Formula	Space group	Theory	Reflectivity (450 nm) [%]	Reflectivity (550 nm) [%]	Reflectivity (633 nm) [%]	Reflectivity (650 nm) [%]
Pb$_2$HgY	#123	r2SCAN meta-GGA	64	69	70	70
Ga$_3$Au$_2$Mg	#71	r2SCAN meta-GGA	68	68	69	69
Al$_3$PtMg$_3$Ge$_2$	#189	r2SCAN meta-GGA	53	60	56	55
ordered SrMg$_{0.5}$Zn$_{0.5}$	#123	r2SCAN meta-GGA	62	63	56	55
Al$_2$Pt$_2$Y	#129	r2SCAN meta-GGA	43	58	63	63
La2NiSi3	P6/mmm	r2SCAN meta-GGA	44	49	47	46
Cu9GaAl2	P4/mmm	r2SCAN meta-GGA	52	49	74	80
Zn$_4$FeSc	#216	r2SCAN meta-GGA	54	54	58	59
Ni$_3$Mg$_2$Si Laves phase	-	r2SCAN meta-GGA	51	55	64	65
Ga$_7$Pd$_3$	#229	r2SCAN meta-GGA	65	63	67	67
PbAgLu	#189	r2SCAN meta-GGA	56	54	51	50
Zn$_5$Au$_7$Ca	#44	r2SCAN meta-GGA	72	76	77	77
Ga$_{10}$AgLa$_2$	#139	r2SCAN meta-GGA	64	62	64	64
V-phase Ni$_4$Nb$_4$Si$_7$	-	r2SCAN meta-GGA	40	50	53	53
CaNbRu2	P4/mmm	r2SCAN meta-GGA	47	56	53	53
CrB-type CaSi	-	r2SCAN meta-GGA	43	41	34	32
Sr3In2Sn9	Immm	r2SCAN meta-GGA	67	68	67	68
Mo$_3$NbTi$_2$	#65	r2SCAN meta-GGA	55	54	55	56
BaMg4Ag2	R-3m	r2SCAN meta-GGA	75	76	72	70
Ni$_5$LaP$_3$	#63	r2SCAN meta-GGA	44	48	52	52
Ga$_3$Au$_4$CuY$_2$	#115	r2SCAN meta-GGA	39	52	68	70
Al$_5$Au$_3$Y$_2$	#72	r2SCAN meta-GGA	49	47	49	49
Ga$_4$NiCa	#63	r2SCAN meta-GGA	61	66	68	68
Sc4IrZn	F-43m	r2SCAN meta-GGA	54	61	55	54
In$_5$MgCa$_6$	#65	r2SCAN meta-GGA	61	56	56	57
Cu6Zn5Si	Cmmm	r2SCAN meta-GGA	58	56	59	61
Pt$_2$ScY	#123	r2SCAN meta-GGA	31	49	59	61